TaFeP [F-43m] was studied in DFT-r2SCAN, where its formation energy equals -0.56 eV per atom.

Within DFT-PBE, Sb2O3 [P42/nmc, no. 137] is found to have a formation energy of -1.24 eV per atom. In the lab, Sb4O6 (cubic, Fd-3m) shows a formation enthalpy of -1440.6 kJ/mol, or -1.4931 eV/atom (298 K).